{"formula": "Ba2FePtO6", "sg": "Fm-3m", "xc": "r²SCAN", "volume per atom [Å^3/atom]": 13.0}
{"formula": "CrCl2", "sg": "Pnnm", "xc": "r2SCAN+U", "formation enthalpy [eV atom⁻¹]": -1.35, "measured": "formation enthalpy = -94.56 kcal/mol, or -1.367 eV/atom (298 K)"}
{"formula": "Mo2Ni", "sg": "I4/mmm", "xc": "r²SCAN", "absorption cross section per unit volume of a small sphere in water from 400 to 700 nm [μm²/μm³]": 8.2, "absorption cross section per unit volume of a small sphere in water from 700 to 1350 nm [μm²/μm³]": 2.9}
{"formula": "amorphous Zr87Hf13 oxide", "xc": "r²SCAN", "remark": "a learned potential made the glass", "ε_s": 26.219}
{"formula": "NaAgPa2N4", "sg": "P-3m1", "xc": "HSE06", "clamped-ion dielectric permittivity ε(∞)": 6.43, "wavenumber of the lowest optical phonon at the Γ point [cm^-1]": 30, "highest phonon frequency at Γ with the non-analytical term correction [cm^-1]": 665}
{"formula": "La–Hf–O glass (18.2 at.% La, 18.2 at.% Hf and 63.6 at.% O)", "case": "Ce at the Hf position, site-mean value, Fermi energy at the valence band edge, chemical potentials from face-centered cubic cerium and hexagonal close-packed hafnium", "xc": "r²SCAN", "remark": "the same calculation in HSE06 failed its lab check; a learned potential made the glass", "formation energy E^f[X^q] at q = +1 [eV]": 1.01, "formation energy E^f[X^q] at q = 0 [eV]": 1.20, "formation energy E^f[X^q] at q = -1 [eV]": 4.00}
{"formula": "ThPo4Te", "sg": "Cmcm", "xc": "r2SCAN+D4", "bulk modulus B_0 [GPa]": 17}
{"formula": "MnNi15Zn4", "sg": "P4/mmm", "xc": "r²SCAN", "number of 3d electrons per manganese atom in filled states": 5.7, "normalized first moment of the occupied Mn 3d projected density of states about E_F [eV]": -2.62, "number of 3d electrons per nickel atom in filled states": 8.9, "normalized first moment of the occupied Ni 3d projected density of states about E_F [eV]": -1.93, "number of 3d electrons per zinc atom in filled states": 10, "normalized first moment of the occupied Zn 3d projected density of states about E_F [eV]": -7.29}
{"formula": "Y3Sc2Zn3", "sg": "Immm", "xc": "r²SCAN", "density of electronic states at ε_F [per eV per atom]": 1.19}
{"formula": "dysprosium oxysulfide", "sg": "P-3m1", "case": "hole transport", "xc": "r2SCAN+SOC", "Seebeck coefficient S at T = 600 K and doping concentration 1e+18 cm⁻³ [uV/K]": 674, "Seebeck coefficient S at T = 600 K and doping concentration 1e+19 cm⁻³ [uV/K]": 476, "Seebeck coefficient S at T = 600 K and doping concentration 1e+20 cm⁻³ [uV/K]": 284, "Seebeck coefficient S at T = 600 K and doping concentration 1e+21 cm⁻³ [uV/K]": 113}
{"formula": "A15 Ta3Au", "xc": "LDA", "electronic DOS in a window of about ±0.2 eV centered on the Fermi energy [states/eV per atom]": 1.355}
{"formula": "Hf4ZnC2P", "sg": "P-6m2", "xc": "r²SCAN", "intensity reflection coefficient at 450 nm [%]": 39, "intensity reflection coefficient at 550 nm [%]": 37, "intensity reflection coefficient at 633 nm [%]": 29, "intensity reflection coefficient at 650 nm [%]": 28}
{"formula": "LuCuSi", "sg": "P63/mmc", "xc": "r²SCAN", "bulk modulus B_0 [GPa]": 106}
{"formula": "ScNi12Sn3", "sg": "P4/mmm", "xc": "r²SCAN", "calculated electronic band gap [eV]": 0.00}
{"formula": "Ba2Ga3Al4Ge", "sg": "P-4m2", "xc": "PET-MAD-S 1.6 (machine-learned potential)", "formation enthalpy [eV atom⁻¹]": -0.42}
{"formula": "La2Cu4GaAl3", "sg": "P-4m2", "xc": "r²SCAN", "number of 4s electrons per gallium atom in filled states": 1.2, "normalized first moment of the occupied Ga 4s projected density of states about E_F [eV]": -6.30, "number of 4p electrons per gallium atom in filled states": 2.4, "normalized first moment of the occupied Ga 4p projected density of states about E_F [eV]": -2.71, "number of 3p electrons per aluminum atom in filled states": 2.4, "normalized first moment of the occupied Al 3p projected density of states about E_F [eV]": -2.37}
{"formula": "K4CePr3S8", "sg": "R-3m", "xc": "r2SCAN+rVV10", "μ_Ce (excl. Pr 4f moments) [μB]": 0.99}
{"formula": "lithium rubidium sulphate", "sg": "P21/c", "xc": "r²SCAN", "Frohlich constant for electrons": 4.60, "conduction-band polaron binding energy [meV]": 180, "electron effective mass including polaronic renormalisation [mₑ]": 1.8, "Fröhlich polaron coupling constant for holes": 20.1, "averaged LO-phonon energy E_LO [meV]": 37}
{"formula": "Sr2FeVO6", "sg": "P4/mmm", "xc": "r2SCAN+U", "electric field gradient V_zz at Sr [×10²¹ V/m²]": -0.68, "asymmetry parameter η of the Sr EFG tensor": 0.00, "magnitude of the Sr quadrupole coupling constant [MHz]": 5.02, "highest Sr NQR frequency [MHz]": 0.836, "electric field gradient V_zz at Fe [×10²¹ V/m²]": 8.78, "asymmetry parameter η of the Fe EFG tensor": 0.00}
{"formula": "Ca2Zn3Al5", "sg": "Ibam", "xc": "r²SCAN", "shear modulus [GPa]": 43.4, "E [GPa]": 107, "lateral contraction ratio ν": 0.23, "theoretical density [g/cm³]": 3.51, "K [GPa]": 65.9, "universal anisotropy": 0.10}
{"formula": "ordered W0.2Mo0.8", "sg": "I4/m", "xc": "r²SCAN", "ε_2^inter(3 eV)": 25, "ε_2^inter(5 eV)": 25}
{"formula": "indium orthovanadate-V(11-1) surface", "case": "outermost layer 2 O, subsurface O, from the bulk band edges", "xc": "r²SCAN", "valence band maximum below the vacuum level [eV]": 7.52}
{"formula": "Hf2GeP", "sg": "P63/mmc", "xc": "r²SCAN", "magnitude of the Ge quadrupole coupling constant [MHz]": 10.2, "highest Ge NQR frequency [MHz]": 1.70, "electric field gradient V_zz at P [×10²¹ V/m²]": 0.52, "asymmetry parameter η of the P EFG tensor": 0.00}
{"formula": "Nb3Mn3C", "sg": "Fd-3m", "xc": "PBEsol", "volume per atom [Å^3/atom]": 12.9}
{"formula": "ordered Sr0.5Ca1.5Ge", "sg": "Pmc21", "case": "conduction electrons", "xc": "r2SCAN+SOC", "remark": "The undoped crystal's own electrons and holes change the coefficient by 10 μV/K or more up to 10¹⁸ per cm³ at 900 K, and the second set's often at heavier doping and lower temperature too. Those values hang on the gap, and on giving electrons and holes the same relaxation time. r2SCAN usually makes a gap too narrow. HSE06 gives these bands a gap of 0.81 eV", "Seebeck coefficient S at T = 600 K and doping concentration 1e+18 cm⁻³ [uV/K]": -468, "Seebeck coefficient S at T = 600 K and doping concentration 1e+19 cm⁻³ [uV/K]": -278, "Seebeck coefficient S at T = 600 K and doping concentration 1e+20 cm⁻³ [uV/K]": -134, "Seebeck coefficient S at T = 600 K and doping concentration 1e+21 cm⁻³ [uV/K]": -81}
{"formula": "Ti2VPt", "sg": "Ama2", "xc": "r²SCAN", "product of resistivity and electron mean free path along the least favourable axis [×10⁻¹⁶ Ω m²]": 26.0}
{"formula": "Rb5ThO5", "sg": "C2/m", "xc": "HSE06", "calculated electronic band gap [eV]": 0.54}
{"formula": "Mg6RhPt2", "sg": "P-3m1", "xc": "r²SCAN", "lightness (L*)": 80, "a*": 2, "b* value": 1, "chroma C*": 3}
{"formula": "Ba4Pd3Ga", "sg": "Pmm2", "xc": "r²SCAN", "Drude plasma frequency [eV]": 2.47, "root mean square (RMS) electron velocity on the Fermi surface [×10⁵ m/s]": 3.67, "ρλ [×10⁻¹⁶ Ω m²]": 33.6, "ħω_p,min [eV]": 1.48, "ħω_p (max) [eV]": 3.10, "ρ × λ (best axis) [×10⁻¹⁶ Ω m²]": 24.7}
{"formula": "Co2Si(100) [Pnma]/HfSe3(10-1) [P21/m] stack, coincidence cell 3", "xc": "r2SCAN+rVV10 with HSE06 band edges", "remark": "this method failed a lab check: a barrier's change between two metals on one substrate", "n-type Schottky barrier [eV]": 0.770, "p-type Schottky barrier [eV]": 0.0566}
{"formula": "CaNiAsH2", "sg": "P63/mmc", "xc": "r²SCAN", "magnitude of the Ni quadrupole coupling constant [MHz]": 7.60, "highest Ni NQR frequency [MHz]": 3.80, "electric field gradient V_zz at As [×10²¹ V/m²]": 7.28, "asymmetry parameter η of the As EFG tensor": 0.00, "magnitude of the As quadrupole coupling constant [MHz]": 54.7, "highest As NQR frequency [MHz]": 27.4}
{"formula": "C11H14ClNOS", "sg": "P21", "xc": "r2SCAN+rVV10", "NN C–H separation [angstrom]": 1.08, "NN C–N separation [angstrom]": 1.28, "smallest carbon–carbon separation d_min [angstrom]": 1.38, "NN O–S separation [angstrom]": 1.48, "NN C–Cl separation [angstrom]": 1.73}